Simulation summary

- Mg3Zn2S3Se2 (R3m, #160): LDA electron effective mass m* 0.15 m0
- GaCl3 (P2_1/c, #14): r2SCAN electron effective mass m* 0.72 m0
- TlCeCuS3 (Cmcm, #63): r2SCAN electron effective mass m* 27.00 m0
- Pb3Ti2SnO9 (Cm, #8): r2SCAN (remark: doubtful) electron effective mass m* 1.49 m0
- FrLiLa2O4 (Cmcm, #63): r2SCAN electron effective mass m* 0.74 m0
- Rb2LaReN4 (I-4, #82), keeping the K2LaReN4 lattice: PBEsol electron effective mass m* 0.69 m0
- C4OS5 (Pc, #7), P = 2 GPa: HSE12s electron effective mass m* 1.34 m0
- C17H19NO2 (P2_1, #4): r²SCAN+rVV10 electron effective mass m* 5.90 m0
- LaCmO2Br2 (P4mm): r²SCAN+rVV10 electron effective mass m* 1.10 m0
- HgCd5S4Te2 (R3): HISS electron effective mass m* 0.15 m0
- ZnY2GeN4 (I-42m, #121): r2SCAN electron effective mass m* 0.24 m0
- Cs2RbInF4 (P2/m, #10): PBEsol electron effective mass m* 0.60 m0
- Ba4Hf3S10 (I4/mmm, #139): PBEsol electron effective mass m* 0.23 m0
- Rb2Pr2PaSe6 (C2/m): r²SCAN+rVV10 electron effective mass m* 1.60 m0
- C4H6N4O3Se2 (P-1, #2), ε_biax = -2.4% in the (100) plane: HISS electron effective mass m* 3.32 m0
- Cs2Li4AsSb (Pmm2, #25): HSEsol+SOC electron effective mass m* 0.25 m0